Crystal, Space group, System, Theory, Result
Co2GaV, "P4/mmm, tetragonal", -, SevenNet-l3i5 (machine-learned potential), elastic constant C11 312.9 GPa; elastic constant C12 131.4 GPa; elastic constant C13 184.4 GPa; elastic constant C33 245.6 GPa; elastic constant C44 73.65 GPa
Sc2CaO4, "Fd-3m, cubic", -, r2SCAN, bandgap pressure coefficient αP 8.1 meV/GPa; calculated band gap volume deformation potential -1.18 eV; calculated aV (lowest direct gap) -1.84 eV; bulk modulus −V(∂P/∂V) 146 GPa
RbNa2BO3, Pmmn, Cr on Na's site, r2SCAN with HSE06 band edges, zero-phonon line energy E_ZPL for capture of an electron by the defect with charge +2 3.30 eV; relaxation energy for electron capture in charge state +2 1.48 eV; average phonon energy for electron capture in charge state +2 77 meV; lower bound on the Huang–Rhys factor S for electron capture in charge state +2 19.2; classical barrier for electron capture by multiphonon emission at a center of charge +2 0.56 eV; emission peak energy for radiative electron capture in charge state +2 1.82 eV
ScAl3 on top of InGaAs2(001), -, -, r2SCAN, interface energy per unit area 0.38 J/m^2
Mg3VO4, P2/c, -1.2% biaxial strain in the (100) plane, GW (G₀W₀@r2SCAN), calculated Eg 3.4 eV
GaInAg2Se2Te2, "C2, monoclinic", biaxially strained by +3% in the (001) plane, HSE06, mean atomic volume 31 Å^3/atom
PtSn2TaS8, "P2/m, monoclinic", -, rev-vdW-DF2, formation energy from the elements -0.6 eV atom⁻¹
MnBaP2O7, "P2_1/c, monoclinic", -, r2SCAN+U, electron band mass 0.63 mₑ